Computed values

r2SCAN+rVV10 run on C6H11NO in C2/c finished: G-modulus = 3.4 GPa, elastic modulus (E) = 9.2 GPa, Poisson's ratio σ = 0.37, mass density = 1.23 g/cc, bulk modulus = 11.3 GPa, universal anisotropy = 2.1
r2SCAN+rVV10 run on CaLaAsTe in R3m finished: ab-plane hole mass = 0.78 m_e, hole mass parallel to the c-axis = 0.64 m_e
DFT-r2SCAN run on Zr2TiAuO in P4/mmm finished: abs(m_spin) on Ti (SOC) = 0.81 Bohr magnetons
DFT-r2SCAN run on (100)-oriented Ag5SiO4 surface in Pnnm, top layer 2 Ag, then Ag2O, from the bulk band edges finished: surface ionization potential = 5.4 eV
SevenNet-l3i5 (machine-learned potential) run on V2GaO6 in C2/m finished: G_Hill = 47.21 GPa, E_VRH = 125.5 GPa, Hill-averaged Poisson ratio = 0.329, aggregate compressional wave velocity V_P = 6.428 km/s, transverse wave speed c_T in a polycrystalline solid = 3.244 km/s, elastic Debye temperature θ_D = 486.8 K
r2SCAN+U run on orthorhombic La2CoO4 finished: ΔH_f = -3.0 eV atom⁻¹
TPSS run on ScTiP2 in P4/mmm finished: DOS within ~0.2 eV of E_F = 0.479 states/eV per atom, Fermi velocity averaged over the Fermi surface = 4.850 10⁵ m/s
DFT-r2SCAN run on double perovskite Ba2LaIrO6 in R-3 finished: 5d orbital population per Ir atom (occupied states) = 6.2, E_F-referenced center of mass of the occupied Ir 5d partial DOS = -4.60 eV, 2p orbital population per O atom (occupied states) = 4.9, E_F-referenced center of mass of the occupied O 2p partial DOS = -3.44 eV